## (11-1) BaCoN3 surface (space group C2/m), outermost layer N, subsurface N and N
r²SCAN results
mean of the two principal surface stresses (tension positive): -0.2 N/m

## C12H19Cl3N2O (space group P1)
HSE06 results
calculated smallest direct gap: 4.64 eV
calculated electronic band gap Eg with SOC included: 4.63 eV

## cubic MnV2O4, same cell size and shape as ZnV2O4
r2SCAN+rVV10 results
net spin moment: 1.29 μB/atom
experiment: unstrained MnV2O4 (spinel, Fd-3m): saturation moment per atom 0.3 μB

## MoMnCl5 (space group C2/c)
HSE06 results
net spin moment: 0.29 μB/atom

## Ba3Cr4(AsP3O12)(PO4)5 (space group P1)
r2SCAN+U results
calculated energy band gap: 0.16 eV

## Sc2Te3 (space group P21/m)
HSE06 + spin-orbit coupling results
Seebeck coefficient along the maximum-conductivity direction at zero doping and T = 900 K: -32 uV/K
thermopower S at 600 K (undoped, direction of second-highest electrical conductivity): 26 uV/K
thermopower S at 900 K (undoped, direction of second-highest electrical conductivity): 26 uV/K

## AlB12C2 (space group Cm)
HSE06 results
calculated smallest direct gap: 1.07 eV

## P-3m1 ZrS2(0001) on I4/mmm CaO2(001)
r2SCAN+rVV10 results
work of separation W_sep: 0.351 J/m2
smallest cross-interface atomic separation: 3.07 Å
interface dipole: 0.0771 eV

## Fe2Pd5Pt2 (space group C2/m)
r²SCAN results
logarithmic derivative of the magnetic moment with respect to volume: 0.22
modulus of hydrostatic compression: 198 GPa

## MnSi4Te2 (space group P-3m1)
r2SCAN+rVV10 results
net spin moment: 0.00 μB/atom

## MoOs3 (space group Pmmn), -0.75% (100) biaxial strain
PBEsol results
average DOS within approximately ±0.2 eV of the Fermi level: 0.769 states/eV per atom
strain energy Es: 4.095 meV atom⁻¹
direction-averaged in-plane stress σip (positive for tension): -6.289 GPa

## Ir3Sb3Te8 (space group Cmcm)
r²SCAN results
formation energy: -0.24 eV per atom